revTPSS gives intermetallic TaMn₃Co₄ (I4/mmm, #139) a magnetization M of 0.3 μB per atom.